Calculated properties

r²SCAN+D4 gives C14 HfMn2 (space group P63/mmc) a cell volume V of 188.5 Å³ and a number of formula units Z of 4.

r²SCAN predicts that tetragonal Ge1 Ir6 P2 (space group I4/mmm) has a cell volume V (Z = 2) of 265.3 Å³ and a volume per atom of 14.74 Å³.

PET-MAD-S 1.6 (machine-learned potential) predicts that ScPtGa (space group P-6m2) has a cell volume V (Z = 1) of 51.46 Å³.

PBEsol gives trigonal Al5 Cu1 Ir1 Ti1 (space group P3m1) a cell volume V of 122.1 Å³ and a number of formula units Z of 1.

r²SCAN predicts that cubic Cu1 Lu1 Pt2 (space group Fm-3m) has a cell volume V of 265.0 Å³, a number of formula units Z of 4 and a volume per atom of 16.56 Å³.

PBE predicts that rhombohedral Cr1 N4 Nb3 (space group R-3m) has a cell volume V (hexagonal axes, Z = 3) of 247.4 Å³.

r²SCAN+rVV10 predicts that hexagonal K1 La1 O2 (space group P63/mmc) has a cell volume V (Z = 2) of 147.2 Å³ and a volume per atom of 18.40 Å³.

PBEsol gives tetragonal platinum monosulfide a cell volume V (4 atoms) of 73.39 Å³.

HSE06 predicts that tetragonal Co4 Fe1 Ga3 (space group P4/mmm) (remark: doubtful) has a cell volume V (8 atoms) of 96.24 Å³.

SevenNet-l3i5 (machine-learned potential) gives L10-ordered IrMn a cell volume V of 25.96 Å³, a number of atoms in the cell of 2 and a volume per atom of 12.98 Å³.

SevenNet-0 (machine-learned potential) gives monoclinic Ge1 Ni1 Pd1 Si1 (space group Pm) (remark: doubtful: it relaxed to a cell whose proportions differ from the given one's by over 8%) a cell volume V (Z = 2) of 114.3 Å³.

HSE06 predicts that tetragonal La1 N2 W1 (space group P4/mmm) has a cell volume V of 56.87 Å³ and a number of atoms in the cell of 4.